Calculated properties

According to GGA-PBE, NiFeB2 (space group Amm2) (remark: other calculations of this phase find no net moment) has a net magnetic moment per f.u. of 1.17 μ_B.
At the HSE level, L10 MnPt shows a net magnetic moment per f.u. of 0.00 μ_B.
At the r²SCAN level, scandium(III) fluoride (space group P3121) shows a net magnetic moment per f.u. of 0.00 μ_B.
At the r²SCAN level, AlCr4V (space group P4/mmm) (remark: doubtful) shows a net magnetic moment per f.u. of 2.48 μ_B.